First-principles data

Calculations on intermetallic Ti₅Ir₄Al [P4/mmm, no. 123] with MACE-MPA-0 (machine-learned potential) yield a unit cell volume of 152.1 Å³ and a number of formula units Z of 1.

With DFT-r2SCAN, we obtain for intermetallic La₂MgAu₄Ga₃ [P-4m2, no. 115] a unit cell volume of 213.1 Å³, a number of atoms in the cell of 10 and a volume per atom of 21.31 Å³.

Calculations on strontium lanthanum platinum phosphide (SrLaPt₂P₂) [P6₃/mmc, no. 194] with DFT-r2SCAN yield a unit cell volume of 259.3 Å³ and a number of formula units Z of 2.

Calculations on intermetallic La₃ZnAl₂ [P-3m1, no. 164] with DFT-r2SCAN yield a unit cell volume of 329.9 Å³, a number of formula units Z of 2 and a volume per atom of 27.49 Å³.

Calculations on intermetallic PtCuAl₄ [P4/mmm, no. 123] with EAM (force field) yield a unit cell volume (Z = 1) of 104.4 Å³ and a volume per atom of 17.40 Å³.

With HSE06+D3, we obtain for B19 TiPt a unit cell volume of 58.52 Å³ and a number of atoms in the cell of 4.

With DFT-r2SCAN, we obtain for barium palladium tungsten oxide (BaPdWO₆) [P312, no. 149] a unit cell volume of 136.8 Å³ and a number of formula units Z of 1.

With r²SCAN+rVV10, we obtain for Cu2SnTaTe5 [P63mc] a unit cell volume (Z = 2) of 491.2 Å³.